First-principles data

At the r2SCAN level, monoclinic Pu$_2$CeRb$_3$O$_9$ [Cm] shows a calculated E$_{gap}$ of 0.68 eV.
At the r2SCAN level, tetragonal Zn$_2$PdCo [P4/mmm] shows a θ$_{CW}$ of 304 K.
According to r2SCAN+rVV10, RbKHg2As2 [P-3m1] has a first moment of the normalized rubidium partial phonon density of states of 73 cm⁻¹, a first moment of the normalized potassium partial phonon density of states of 109 cm⁻¹, a first moment of the normalized mercury partial phonon density of states of 68 cm⁻¹ and a first moment of the normalized arsenic partial phonon density of states of 129 cm⁻¹.
According to r2SCAN, tetragonal SnIn$_7$Sr$_2$ [P$\bar{4}$m2] has an absorption cross section per unit volume of a small sphere in water from 400 to 700 nm of 11 μm²/μm³ and an absorption cross section per unit volume of a small sphere in water from 700 to 1350 nm of 4.4 μm²/μm³.
At the r2SCAN level, hexagonal Rh$_6$BaGe$_4$ [P$\bar{6}$m2] shows an absorption cross section per unit volume of a small sphere in water from 400 to 700 nm of 15 μm²/μm³ and an absorption cross section per unit volume of a small sphere in water from 700 to 1350 nm of 4.3 μm²/μm³.
At the r2SCAN level, tetragonal Au$_4$Pd$_4$Sc [I4/mmm] shows a cell volume per atom of 16.4 Å³/atom.
At the r2SCAN level, monoclinic Zn$_4$V$_3$ [P2$_1$/m] shows a nearest-neighbour spacing d(V–V) of 2.51 angstrom and a nearest-neighbour spacing d(Zn–Zn) of 2.55 angstrom.
According to r2SCAN, Ca2Pd5As2 [P4/mmm] has an optical reflectivity R at 450 nm of 50 %, an optical reflectivity R at 550 nm of 54 %, an optical reflectivity R at 633 nm of 57 % and an optical reflectivity R at 650 nm of 58 %.
At the r2SCAN level, tetragonal Ga$_6$Y [P4/nbm] shows a heat of formation of -0.34 eV atom⁻¹.
At the r2SCAN level, cubic GaIrOsHf [F$\bar{4}$3m] shows a cell volume per atom of 15.4 Å³/atom.
According to r2SCAN, triclinic Na$_8$P$_8$O$_{24}$·6H$_2$O [P$\bar{1}$] has a C11 of 76.8 GPa, a C12 of 19.5 GPa, a C13 of 16.6 GPa, a C22 of 54.4 GPa, a C23 of 21.9 GPa and a C33 of 58.5 GPa.
According to HISS, Nb3W5 [Cmmm] has a calculated E$_{gap}$ of 0.00 eV.
According to r2SCAN, zinc-blende AlAs [F$\bar{4}$3m] (+3% uniaxial strain along [110], other dimensions held) has a softest optical mode frequency at q = 0 (negative if unstable) of 339.7 cm⁻¹, a ⟨ε$_∞$⟩ of 8.364 and a static refractive index n(0) averaged over directions of 2.892. Experimentally, unstrained AlAs (F-43m) has an electronic permittivity of 8.16 (300 K). Experimentally, unstrained AlAs (sphalerite, F-43m) has a refractive index of 3.2 (at 540 nm).
According to HSE06, the monoclinic MoInO$_4$(100) surface [P2$_1$/c] (outermost layer O, subsurface Mo, from the bulk band edges) has a CBM depth below vacuum of 6.26 eV.
According to HSE06, triclinic W$_2$NbMnLi$_4$O$_{12}$ [P1] has a magnitude of the largest Mn magnetic moment within atomic spheres of 3.32 μ_B.
According to HSE06 + spin-orbit coupling, hole carriers in pyrite-type MgTe$_2$ has a Seebeck coefficient at 600 K and a carrier concentration of 1e+18 cm⁻³ of 673 μV K⁻¹, a Seebeck coefficient at 600 K and a carrier concentration of 1e+19 cm⁻³ of 475 μV K⁻¹, a Seebeck coefficient at 600 K and a carrier concentration of 1e+20 cm⁻³ of 278 μV K⁻¹ and a Seebeck coefficient at 600 K and a carrier concentration of 1e+21 cm⁻³ of 93 μV K⁻¹.
At the r2SCAN level, tetragonal FeTa$_5$ [P4/mmm] shows a net magnetic moment μ of 0.00 Bohr magnetons per atom.
At the r2SCAN level, orthorhombic Pt$_4$Er$_5$ [Pnma] shows a nearest-neighbour spacing d(Pt–Pt) of 2.77 angstrom and an Er–Pt nearest-neighbor distance of 2.78 angstrom.
According to r2SCAN+rVV10, the Fm$\bar{3}$m aluminum (100)/Fm$\bar{3}$m potassium iodide (100) interface has a shortest distance across the interface of 3.39 angstrom and an interface dipole barrier of 0.580 eV.
At the r2SCAN level, hexagonal Al$_3$Ni$_2$U [P6/mmm] shows a U 6d contribution to N(E$_F$) in states per eV per U atom of 0.32, a U 5f contribution to N(E$_F$) in states per eV per U atom of 1.09, a Ni 3d contribution to N(E$_F$) in states per eV per Ni atom of 0.31 and an Al 3p contribution to N(E$_F$) in states per eV per Al atom of 0.19.
At the r2SCAN level, pyrite-type GeN2 [Pa-3] shows a cell volume per atom of 8.5 Å³/atom.
At the r2SCAN level, SrMnIrAs2 [I-4m2] shows a Sr 4d contribution to N(E$_F$) in states per eV per Sr atom of 0.19, a Mn 3d contribution to N(E$_F$) in states per eV per Mn atom of 0.39, an Ir 5d contribution to N(E$_F$) in states per eV per Ir atom of 0.72, an As 4s contribution to N(E$_F$) in states per eV per As atom of 0.029 and an As 4p contribution to N(E$_F$) in states per eV per As atom of 0.34.
According to optB86b-vdW, rhombohedral Sn$_2$AsTe [R$\bar{3}$m] (remark: doubtful) has a ⟨v$_F$⟩ of 6.762 10⁵ m/s.
According to r2SCAN, monoclinic HgLiRbF$_4$ [P2$_1$/m] has an energy spacing of the two uppermost valence bands of 0.00 eV.
At the HSE06 level, monoclinic ordered Sc$_{0.25}$In$_{0.25}$Al$_{0.5}$N [P2/m] shows a calculated minimum vertical band gap of 3.207 eV.
At the optB88-vdW level, monoclinic MoW$_2$Ta$_3$ [P2/m] shows a DOS within ~0.2 eV of E$_F$ of 0.703 states/eV per atom.
According to r2SCAN, the cubic Rh$_6$Ba$_5$O$_{18}$(110) surface [Im$\bar{3}$] (remark: perhaps lowered by a distortion) has a surface energy γ of 0.72 J/m².
According to PBEsol, cubic CuTi$_4$Te$_8$ [F$\bar{4}$3m] has a heat of formation of -0.61 eV atom⁻¹.
According to PBEsol, tetragonal BeMg$_3$N$_2$O [P4/mmm] (remark: without LO-TO splitting) has an ω$_{max}$(Γ) of 1282 cm⁻¹.
At the r2SCAN level, Ca3Pd6Sn5 [Pmmn] shows a modulus of rigidity (G) of 25 GPa and a Young's modulus of 69 GPa.
According to r2SCAN, Pt2NiGe [I4/mcm] has an interband ε$_2$ at 0.5 eV of 35, an interband ε$_2$ at 0.75 eV of 30, an interband ε$_2$ at 1 eV of 35, an interband ε$_2$ at 1.25 eV of 34, an interband ε$_2$ at 1.5 eV of 42 and an interband ε$_2$ at 2 eV of 46.
At the r2SCAN+rVV10 level, a-HfO$_2$–BaO–TiO$_2$ (51 mol% HfO$_2$, 28 mol% BaO, 21 mol% TiO$_2$) (remark: a learned potential made the glass) shows a specific heat capacity in the harmonic approximation at 500 K of 0.366 kJ/(kg K) and a specific heat capacity in the harmonic approximation at 600 K of 0.378 kJ/(kg K).